Task: estimate the r2SCAN+rVV10 result for N4Te3 [Fm-3m].
Answer: ρ 5.06 g cm⁻³, energy above the lowest-energy combination of other phases 1069 meV atom⁻¹ and cohesive energy 2.77 eV atom⁻¹

Task: estimate the DFT-r2SCAN result for Hf2TcFe [Fm-3m].
Answer: ρ 13.06 g cm⁻³, cohesive energy 6.22 eV atom⁻¹ and N(E_F) 0.74 per eV per atom

Q: What does r2SCAN+D4 give for Si2AsH7 [Cmc2_1]?
A: The ρ is 1.58 g cm⁻³ and the energy above the lowest-energy combination of other phases is 35 meV atom⁻¹.

Task: estimate the DFT-r2SCAN result for NbPdSi [Pnma].
Answer: ρ 8.36 g cm⁻³, cohesive energy 5.78 eV atom⁻¹ and N(E_F) 0.553 per eV per atom

Task: estimate the r2SCAN+rVV10 result for K2SiS3 [C2/m].
Answer: ρ 2.11 g cm⁻³, energy above the lowest-energy combination of other phases -40 meV atom⁻¹ and cohesive energy 3.96 eV atom⁻¹

Q: What does DFT-r2SCAN give for AlTa2N3 [P6_3/mmc]?
A: The ρ is 12.08 g cm⁻³, the energy above the lowest-energy combination of other phases is 79 meV atom⁻¹, the cohesive energy is 7.02 eV atom⁻¹ and the N(E_F) is 0.01 per eV per atom.

Task: estimate the r2SCAN+U result for MnAl2SiO6 [C2].
Answer: ρ 3.83 g cm⁻³

Q: What does DFT-r2SCAN give for Hg11Te9 [P3m1]?
A: The ρ is 7.94 g cm⁻³, the energy above the lowest-energy combination of other phases is 23 meV atom⁻¹, the cohesive energy is 1.43 eV atom⁻¹ and the N(E_F) is 0.066 per eV per atom.

Q: What does DFT-PBE give for AgPO3 [I-4m2]?
A: The ρ is 2.16 g cm⁻³ and the cohesive energy is 4.58 eV atom⁻¹.

Task: estimate the DFT-r2SCAN result for ZnGe2P2 [P1].
Answer: ρ 4.41 g cm⁻³ and cohesive energy 3.40 eV atom⁻¹

Task: estimate the DFT-r2SCAN result for K3V(O2)4 [I-42m].
Answer: ρ 2.89 g cm⁻³, energy above the lowest-energy combination of other phases 159 meV atom⁻¹ and cohesive energy 3.93 eV atom⁻¹

Q: What does DFT-r2SCAN give for PbF2 [Fm-3m]?
A: The ρ is 7.84 g cm⁻³ and the cohesive energy is 4.08 eV atom⁻¹.
When PbF2 (Fm-3m) is measured, the density is 7.79 g/cm³ (fluorite, single crystal, 300 K, X-ray density). When PbF2 (phase not stated) is measured, the cohesive energy is 3.51 eV per atom (heats of formation).

Task: estimate the r2SCAN+rVV10 result for K6CuAsO2 [C2/m].
Answer: ρ 2.61 g cm⁻³, energy above the lowest-energy combination of other phases 13 meV atom⁻¹ and cohesive energy 2.75 eV atom⁻¹

Task: estimate the r2SCAN+rVV10 result for NaCl-type LaO.
Answer: ρ 7.62 g cm⁻³, energy above the lowest-energy combination of other phases -15 meV atom⁻¹, cohesive energy 6.67 eV atom⁻¹ and N(E_F) 0.51 per eV per atom

Task: estimate the DFT-PBE result for Cs5HoTe4 [Pmmn].
Answer: ρ 3.65 g cm⁻³ and energy above the lowest-energy combination of other phases 30 meV atom⁻¹

Q: What does DFT-r2SCAN give for TiO [P-6m2]?
A: The ρ is 5.528 g cm⁻³, the average nearest-neighbor distance is 2.146 angstrom, the cell parameter a is 2.804 angstrom, the lattice parameter c is 2.818 angstrom and the mean distance between the oxygen site and the 6 closest atoms is 2.146 angstrom.
Experimentally, TiO (NaCl structure, Fm-3m) has a density of 4.93 g/cm³ (about 16% of lattice sites vacant).